Computed values

Q: What does DFT-r2SCAN give for Ca2PtGa3 (P63/mmc)?
A: The plasma frequency is 3.52 eV, the rms Fermi velocity is 5.12 ×10⁵ m/s, the resistivity times mean free path is 22.9 ×10⁻¹⁶ Ω m², the lowest plasma frequency is 2.70 eV, the highest plasma frequency is 3.87 eV and the resistivity times mean free path along best axis is 20.5 ×10⁻¹⁶ Ω m².

Q: What does DFT-r2SCAN give for V10Mo (C2/m, No. 12)?
A: The plasma frequency is 3.23 eV, the rms Fermi velocity is 2.03 ×10⁵ m/s, the resistivity times mean free path is 11.0 ×10⁻¹⁶ Ω m², the lowest plasma frequency is 3.03 eV, the highest plasma frequency is 3.57 eV and the resistivity times mean free path along best axis is 9.54 ×10⁻¹⁶ Ω m².

Q: What does DFT-r2SCAN give for Sc2Mn4Si3C3 (C2/c)?
A: The plasma frequency is 1.88 eV, the rms Fermi velocity is 2.27 ×10⁵ m/s, the resistivity times mean free path is 34.8 ×10⁻¹⁶ Ω m², the lowest plasma frequency is 1.72 eV, the highest plasma frequency is 2.01 eV and the resistivity times mean free path along best axis is 30.5 ×10⁻¹⁶ Ω m².

Q: What does DFT-r2SCAN give for ZrPtSi2 (Cmcm, No. 63)?
A: The plasma frequency is 3.30 eV, the rms Fermi velocity is 6.43 ×10⁵ m/s, the resistivity times mean free path is 30.7 ×10⁻¹⁶ Ω m², the lowest plasma frequency is 2.82 eV, the highest plasma frequency is 3.70 eV and the resistivity times mean free path along best axis is 24.8 ×10⁻¹⁶ Ω m².

Q: What does DFT-r2SCAN give for La2Pd6SiB (R-3m, No. 166)?
A: The plasma frequency is 2.81 eV, the rms Fermi velocity is 2.66 ×10⁵ m/s, the resistivity times mean free path is 18.8 ×10⁻¹⁶ Ω m², the lowest plasma frequency is 2.37 eV, the highest plasma frequency is 3.53 eV and the resistivity times mean free path along best axis is 12.4 ×10⁻¹⁶ Ω m².

Q: What does DFT-r2SCAN give for SrRhGa2 (Pnma, No. 62)?
A: The plasma frequency is 1.96 eV, the rms Fermi velocity is 3.39 ×10⁵ m/s, the resistivity times mean free path is 45.3 ×10⁻¹⁶ Ω m², the lowest plasma frequency is 1.44 eV, the highest plasma frequency is 2.45 eV and the resistivity times mean free path along best axis is 32.8 ×10⁻¹⁶ Ω m².

Q: What does DFT-r2SCAN give for SrPd2Zn4 (P42/mnm)?
A: The plasma frequency is 5.76 eV, the rms Fermi velocity is 8.63 ×10⁵ m/s, the resistivity times mean free path is 13.4 ×10⁻¹⁶ Ω m², the lowest plasma frequency is 5.08 eV, the highest plasma frequency is 6.92 eV and the resistivity times mean free path along best axis is 9.36 ×10⁻¹⁶ Ω m².

Q: What does DFT-r2SCAN give for Sr3Al4 (Immm, No. 71)?
A: The plasma frequency is 2.64 eV, the rms Fermi velocity is 3.90 ×10⁵ m/s, the resistivity times mean free path is 28.8 ×10⁻¹⁶ Ω m², the lowest plasma frequency is 1.99 eV, the highest plasma frequency is 2.98 eV and the resistivity times mean free path along best axis is 23.9 ×10⁻¹⁶ Ω m².

Q: What does DFT-r2SCAN give for NbNiCu (Imm2, No. 44)?
A: The plasma frequency is 5.26 eV, the rms Fermi velocity is 5.11 ×10⁵ m/s, the resistivity times mean free path is 9.87 ×10⁻¹⁶ Ω m², the lowest plasma frequency is 3.76 eV, the highest plasma frequency is 6.95 eV and the resistivity times mean free path along best axis is 6.31 ×10⁻¹⁶ Ω m².

Task: estimate the DFT-r2SCAN result for CsLiAmO3 (Cmcm, No. 63).
Answer: plasma frequency 1.98 eV, rms Fermi velocity 2.89 ×10⁵ m/s, resistivity times mean free path 43.2 ×10⁻¹⁶ Ω m², lowest plasma frequency 0.15 eV, highest plasma frequency 2.88 eV and resistivity times mean free path along best axis 21.7 ×10⁻¹⁶ Ω m²

Q: What does DFT-r2SCAN give for Ti5MoPt2 (I4/mmm, No. 139)?
A: The plasma frequency is 3.41 eV, the rms Fermi velocity is 3.47 ×10⁵ m/s, the resistivity times mean free path is 16.4 ×10⁻¹⁶ Ω m², the lowest plasma frequency is 2.62 eV, the highest plasma frequency is 3.75 eV and the resistivity times mean free path along best axis is 14.4 ×10⁻¹⁶ Ω m².

Q: What does DFT-r2SCAN give for Sc5NiRh4 (P4/mmm)?
A: The plasma frequency is 4.24 eV, the rms Fermi velocity is 5.04 ×10⁵ m/s, the resistivity times mean free path is 15.3 ×10⁻¹⁶ Ω m², the lowest plasma frequency is 3.69 eV, the highest plasma frequency is 5.16 eV and the resistivity times mean free path along best axis is 11.0 ×10⁻¹⁶ Ω m².

Task: estimate the DFT-r2SCAN result for Zr8C3O2 (C2/m).
Answer: plasma frequency 2.45 eV, rms Fermi velocity 2.63 ×10⁵ m/s, resistivity times mean free path 22.9 ×10⁻¹⁶ Ω m², lowest plasma frequency 1.84 eV, highest plasma frequency 2.99 eV and resistivity times mean free path along best axis 15.4 ×10⁻¹⁶ Ω m²

Task: estimate the DFT-r2SCAN result for Ni2Pt2Cu (Immm).
Answer: plasma frequency 5.11 eV, rms Fermi velocity 3.99 ×10⁵ m/s, resistivity times mean free path 10.1 ×10⁻¹⁶ Ω m², lowest plasma frequency 4.48 eV, highest plasma frequency 5.78 eV and resistivity times mean free path along best axis 8.19 ×10⁻¹⁶ Ω m²

Task: estimate the DFT-r2SCAN result for PtCuAl (C2/m).
Answer: plasma frequency 6.80 eV, rms Fermi velocity 8.45 ×10⁵ m/s, resistivity times mean free path 9.60 ×10⁻¹⁶ Ω m², lowest plasma frequency 6.29 eV, highest plasma frequency 7.69 eV and resistivity times mean free path along best axis 8.02 ×10⁻¹⁶ Ω m²

Task: estimate the DFT-r2SCAN result for LaRhCuGa2 (P4/nmm, No. 129).
Answer: plasma frequency 4.18 eV, rms Fermi velocity 5.03 ×10⁵ m/s, resistivity times mean free path 15.6 ×10⁻¹⁶ Ω m², lowest plasma frequency 3.76 eV, highest plasma frequency 4.37 eV and resistivity times mean free path along best axis 14.0 ×10⁻¹⁶ Ω m²

Q: What does DFT-r2SCAN give for VNiPt2 (I4/mmm, No. 139)?
A: The plasma frequency is 3.93 eV, the rms Fermi velocity is 3.17 ×10⁵ m/s, the resistivity times mean free path is 11.3 ×10⁻¹⁶ Ω m², the lowest plasma frequency is 3.43 eV, the highest plasma frequency is 4.16 eV and the resistivity times mean free path along best axis is 10.1 ×10⁻¹⁶ Ω m².

Q: What does DFT-r2SCAN give for Pd4ZnAl3 (R-3m, No. 166)?
A: The plasma frequency is 7.58 eV, the rms Fermi velocity is 9.89 ×10⁵ m/s, the resistivity times mean free path is 8.86 ×10⁻¹⁶ Ω m², the lowest plasma frequency is 7.04 eV, the highest plasma frequency is 7.83 eV and the resistivity times mean free path along best axis is 8.37 ×10⁻¹⁶ Ω m².

Q: What does DFT-r2SCAN give for Sc4Ni2Ga5 (P2/m, No. 10)?
A: The plasma frequency is 4.04 eV, the rms Fermi velocity is 4.56 ×10⁵ m/s, the resistivity times mean free path is 14.9 ×10⁻¹⁶ Ω m², the lowest plasma frequency is 2.83 eV, the highest plasma frequency is 5.45 eV and the resistivity times mean free path along best axis is 8.86 ×10⁻¹⁶ Ω m².

Task: estimate the DFT-r2SCAN result for PdAg8Au3 (P2/m, No. 10).
Answer: plasma frequency 7.10 eV, rms Fermi velocity 11.7 ×10⁵ m/s, resistivity times mean free path 11.8 ×10⁻¹⁶ Ω m², lowest plasma frequency 6.73 eV, highest plasma frequency 7.44 eV and resistivity times mean free path along best axis 10.9 ×10⁻¹⁶ Ω m²

Q: What does r2SCAN+rVV10 give for SrCe2PuAs4 (P2/m, No. 10)?
A: The plasma frequency is 0.51 eV, the rms Fermi velocity is 0.71 ×10⁵ m/s, the resistivity times mean free path is 222 ×10⁻¹⁶ Ω m², the lowest plasma frequency is 0.40 eV, the highest plasma frequency is 0.59 eV and the resistivity times mean free path along best axis is 136 ×10⁻¹⁶ Ω m².

Q: What does DFT-r2SCAN give for HfZrTiNi2Pd2As4 (Pm, No. 6)?
A: The plasma frequency is 0.86 eV, the rms Fermi velocity is 2.33 ×10⁵ m/s, the resistivity times mean free path is 163 ×10⁻¹⁶ Ω m², the lowest plasma frequency is 0.68 eV, the highest plasma frequency is 1.04 eV and the resistivity times mean free path along best axis is 110 ×10⁻¹⁶ Ω m².

Q: What does DFT-r2SCAN give for Ti4RhIr (P4/mmm, No. 123)?
A: The plasma frequency is 3.79 eV, the rms Fermi velocity is 4.72 ×10⁵ m/s, the resistivity times mean free path is 16.2 ×10⁻¹⁶ Ω m², the lowest plasma frequency is 3.08 eV, the highest plasma frequency is 4.09 eV and the resistivity times mean free path along best axis is 13.9 ×10⁻¹⁶ Ω m².

Task: estimate the DFT-r2SCAN result for V4W5Cr (P4/mmm, No. 123).
Answer: plasma frequency 6.72 eV, rms Fermi velocity 6.67 ×10⁵ m/s, resistivity times mean free path 8.10 ×10⁻¹⁶ Ω m², lowest plasma frequency 6.01 eV, highest plasma frequency 7.05 eV and resistivity times mean free path along best axis 7.26 ×10⁻¹⁶ Ω m²

Task: estimate the DFT-r2SCAN result for Ir2CrAl (P4/mmm, No. 123).
Answer: plasma frequency 4.29 eV, rms Fermi velocity 5.56 ×10⁵ m/s, resistivity times mean free path 16.3 ×10⁻¹⁶ Ω m², lowest plasma frequency 3.64 eV, highest plasma frequency 4.58 eV and resistivity times mean free path along best axis 15.4 ×10⁻¹⁶ Ω m²

Task: estimate the r2SCAN+U result for Mn8O13F3 (P1, No. 1).
Answer: plasma frequency 0.29 eV, rms Fermi velocity 0.93 ×10⁵ m/s, resistivity times mean free path 620 ×10⁻¹⁶ Ω m², lowest plasma frequency 0.14 eV, highest plasma frequency 0.38 eV and resistivity times mean free path along best axis 403 ×10⁻¹⁶ Ω m²

Task: estimate the DFT-r2SCAN result for Ag2Au (Immm, No. 71).
Answer: plasma frequency 8.23 eV, rms Fermi velocity 13.6 ×10⁵ m/s, resistivity times mean free path 10.1 ×10⁻¹⁶ Ω m², lowest plasma frequency 7.98 eV, highest plasma frequency 8.40 eV and resistivity times mean free path along best axis 9.70 ×10⁻¹⁶ Ω m²

Task: estimate the DFT-r2SCAN result for MgHfZr6 (P4/mmm, No. 123).
Answer: plasma frequency 3.31 eV, rms Fermi velocity 2.81 ×10⁵ m/s, resistivity times mean free path 13.5 ×10⁻¹⁶ Ω m², lowest plasma frequency 2.62 eV, highest plasma frequency 3.61 eV and resistivity times mean free path along best axis 11.3 ×10⁻¹⁶ Ω m²

Task: estimate the DFT-r2SCAN result for Y12Co6Cu (Im-3, No. 204).
Answer: plasma frequency 1.44 eV, rms Fermi velocity 1.64 ×10⁵ m/s, resistivity times mean free path 42.8 ×10⁻¹⁶ Ω m² and spin polarisation of current 19 %

Task: estimate the DFT-r2SCAN result for Sr2Rh3IrGa4 (P-4m2, No. 115).
Answer: plasma frequency 3.46 eV, rms Fermi velocity 4.85 ×10⁵ m/s, resistivity times mean free path 21.0 ×10⁻¹⁶ Ω m², lowest plasma frequency 2.15 eV, highest plasma frequency 3.96 eV and resistivity times mean free path along best axis 16.3 ×10⁻¹⁶ Ω m²

Task: estimate the DFT-r2SCAN result for Ca6As3O2 (I4/mmm, No. 139).
Answer: plasma frequency 1.87 eV, rms Fermi velocity 2.65 ×10⁵ m/s, resistivity times mean free path 38.9 ×10⁻¹⁶ Ω m², lowest plasma frequency 1.44 eV, highest plasma frequency 2.05 eV and resistivity times mean free path along best axis 33.0 ×10⁻¹⁶ Ω m²

Q: What does DFT-r2SCAN give for SrAg2GaSn (Imm2, No. 44)?
A: The plasma frequency is 4.61 eV, the rms Fermi velocity is 6.20 ×10⁵ m/s, the resistivity times mean free path is 16.6 ×10⁻¹⁶ Ω m², the lowest plasma frequency is 4.06 eV, the highest plasma frequency is 4.87 eV and the resistivity times mean free path along best axis is 16.2 ×10⁻¹⁶ Ω m².